Calculated properties

Formula, Symmetry, System, Functional, Remark, Bulk elastic modulus [GPa]
Ga₃CaBa, "Cmcm, No. 63", -, DFT-r2SCAN, -, 41
Nb₂CSe₂, "R-3m, No. 166", -, DFT-r2SCAN, -, 56
PtPdIrRu, "P4mm, No. 99", -, DFT-r2SCAN, -, 279
Rh₆La₂B, "Fm-3m, No. 225", -, DFT-r2SCAN, -, 164
MnIr, "P4/mmm, No. 123", -, DFT-HSE06, -, 179
AuAsF₇, "P2₁/c, No. 14", -, r²SCAN+rVV10, -, 17
MnMo6Te6, C2/m, -, r²SCAN+rVV10, -, 39
Mn₄NbTi, "P6₃mc, No. 186", -, DFT-PBEsol, -, 254
Ag₃MgSr₂Sb₄, "P-4m2, No. 115", -, r²SCAN+rVV10, -, 57
VHf₂Te₄, "C2/m, No. 12", -, r²SCAN+rVV10, -, 61
Al₃Ru₅, "Im-3m, No. 229", -, DFT-r2SCAN, -, 239
AuAg₇, "C2/m, No. 12", with the lattice vectors of Ag₇Cu, DFT-PBEsol, -, 157
CdPt, "P4/mmm, No. 123", -, DFT-r2SCAN, -, 159
Co₅Nb, "P-62m, No. 189", -, DFT-r2SCAN, doubtful, 203
HfB₄H₁₆, "P-43m, No. 215", -, r²SCAN+rVV10, -, 8
In₂SeS₂, "I4₁md, No. 109", -, r²SCAN+rVV10, -, 20
ThCa₂S₄, "Cmmm, No. 65", -, SevenNet-0 (machine-learned potential), -, 39
La2ScInN, P4/mmm, -, DFT-r2SCAN, -, 77
NiZr₄, "I4/mmm, No. 139", -, DFT-r2SCAN, -, 105
AlSi₈As, "Pmn2₁, No. 31", -, r²SCAN+rVV10, -, 93
Pd5Ag4Au, P4/mmm, -, DFT-r2SCAN, -, 146
Al₃CoY₃Si₂, "P-62m, No. 189", -, DFT-r2SCAN, -, 101
Au₂Rb₃Cs₃Br₄, "C2/m, No. 12", -, DFT-PBEsol, -, 12
Ba2CaIn2Bi4, C2/m, -, r²SCAN+rVV10, -, 31